Simulation summary

Q: What does r²SCAN give for Ca1 Ge1 Li1 in Pnma?
A: The perceptual lightness L* is 61, the CIELAB a* is 8, the yellowness (b*) is -17 and the C* is 18.

Task: estimate the r²SCAN result for Sr3Ag2Sn7 in P2/m.
Answer: perceptual lightness L* 81, CIELAB a* 4, yellowness (b*) 2 and C* 4

Task: estimate the r2SCAN+rVV10 result for Y6Si2AsTe3 in C2/m.
Answer: perceptual lightness L* 65, CIELAB a* 2, yellowness (b*) 2 and C* 3

Q: What does r²SCAN give for Gd1 Mn1 Si1 in P4/nmm?
A: The perceptual lightness L* is 74, the CIELAB a* is -1, the yellowness (b*) is 2 and the C* is 2.

Task: estimate the r²SCAN result for Cu2 Pt3 Ti1 in Cmmm.
Answer: perceptual lightness L* 82, CIELAB a* -4, yellowness (b*) -1 and C* 4

Q: What does r²SCAN give for Au2 Cu2 Zn3 in R3̄m?
A: The perceptual lightness L* is 88, the CIELAB a* is 4, the yellowness (b*) is 19 and the C* is 19.

Task: estimate the r²SCAN result for B2 In1 Mg1 O6 in R3̄.
Answer: perceptual lightness L* 33, CIELAB a* -3, yellowness (b*) 10 and C* 10

Task: estimate the r²SCAN result for Co6 Ge6 U1 in P6/mmm.
Answer: perceptual lightness L* 74, CIELAB a* -1, yellowness (b*) 0.00 and C* 1

Q: What does r²SCAN give for Au1 Ca2 N1 in Cmcm?
A: The perceptual lightness L* is 72, the CIELAB a* is 1, the yellowness (b*) is -1 and the C* is 1.

Task: estimate the r²SCAN result for RhZn2Ge in P63/mmc.
Answer: perceptual lightness L* 76, CIELAB a* -3, yellowness (b*) -3 and C* 4

Q: What does r²SCAN give for B1 La1 N1 Pd1 in P4/nmm?
A: The perceptual lightness L* is 57, the CIELAB a* is 16, the yellowness (b*) is -6 and the C* is 17.

Q: What does r²SCAN give for Y6GeC2Se3 in C2/m?
A: The perceptual lightness L* is 64, the CIELAB a* is 0.00, the yellowness (b*) is 7 and the C* is 7.